Computed values

With HSE06, we obtain for NBT (NaBiTi$_2$O$_6$) (P4mm, No. 99) a unit cell volume of 128.6 Å³, a number of formula units Z of 1 and a volume per atom of 12.86 Å³.

Calculations on Cu3Au-type ZrPt$_3$ with PBEsol yield a unit cell volume of 63.63 Å³ and a number of formula units Z of 1.

With LDA, we obtain for hexagonal GaTe (P63/mmc) a unit cell volume (Z = 4) of 227.2 Å³.

With r2SCAN+D3(BJ), we obtain for CuAsSe$_2$ (Pna2$_1$, No. 33) a unit cell volume (16 atoms) of 361.5 Å³.

With PET-OMat-S (machine-learned potential), we obtain for Co$_2$PtPdSi$_2$ (P-4m2, No. 115) a unit cell volume of 83.68 Å³ and a number of formula units Z of 1.

Calculations on BaMoO$_3$ (P4/mmm, No. 123) with r2SCAN+U yield a unit cell volume (10 atoms) of 136.1 Å³.

With r2SCAN, we obtain for ScTi3In3 (P63/m) a unit cell volume of 281.5 Å³ and a number of formula units Z of 2.

With rVV10, we obtain for Cd$_3$GeI$_8$ (R-3m, No. 166) a unit cell volume (hexagonal axes) of 1323 Å³ and a number of formula units Z of 3.

Calculations on RbAg$_3$F$_6$ (Cmmm, No. 65) with SevenNet-l3i5 (machine-learned potential) yield a unit cell volume of 361.3 Å³, a number of formula units Z of 2 and a volume per atom of 18.06 Å³.

Calculations on CdZn3S3Se (R3m) with PBEsol yield a unit cell volume (hexagonal axes) of 511.4 Å³ and a number of formula units Z of 3.

Calculations on Cs$_2$KInBr$_4$ (I4/mmm, No. 139) with PET-OMAD-S (machine-learned potential) yield a unit cell volume (Z = 2) of 657.1 Å³ and a volume per atom of 41.07 Å³.

Calculations on Al8 Cu4 Tm1 (No. 139) with r2SCAN yield a unit cell volume of 384.8 Å³ and a number of atoms in the cell of 26.

With r2SCAN, we obtain for Nb5Rh6Pd (Immm) a unit cell volume of 368.6 Å³ and a number of atoms in the cell of 24.

Calculations on LaCoNi (Imma) with PET-OMat-S (machine-learned potential) yield a unit cell volume (12 atoms) of 228.7 Å³.

With PET-MAD-S 1.6 (machine-learned potential), we obtain for Zr$_2$GeSi$_3$N$_8$ (R3m, No. 160) a unit cell volume (hexagonal axes) of 436.9 Å³ and a number of formula units Z of 3.

Calculations on VIr5 (Cmmm) with r2SCAN yield a unit cell volume of 168.4 Å³, a number of formula units Z of 2 and a volume per atom of 14.03 Å³.